{"compound": "MgV2O2F6", "space_group": "C2", "method": "r2SCAN+U", "distance to the convex hull [meV per atom]": 88, "theoretical density [g/cm³]": 3.24}
{"compound": "zirconium molybdenum tungsten oxide ZrMoWO8", "space_group": "Cm", "system": "at 6 GPa", "method": "HSE12s", "computed direct gap E_g,dir [eV]": 4.749}
{"compound": "IrCs2Cl4Br2", "space_group": "I4/mmm", "method": "LDA", "magnetization M [μB per atom]": 0.1}
{"compound": "Pt3In2", "space_group": "P63/mmc", "system": "Ni substituting for Pt, 1 in 24", "method": "GGA-PBEsol", "substitution energy E_sub [eV]": 0.6}